DFT results

Within r2SCAN+U, Cu3ZnCr4O12 (space group Im-3) is found to have a Cu 3d electron count per atom (filled states) of 9.1, a centroid of the occupied Cu 3d PDOS (EF = 0) of -4.15 eV, a Zn 3d electron count per atom (filled states) of 10, a centroid of the occupied Zn 3d PDOS (EF = 0) of -6.37 eV, a Cr 3d electron count per atom (filled states) of 4.0 and a centroid of the occupied Cr 3d PDOS (EF = 0) of -2.82 eV.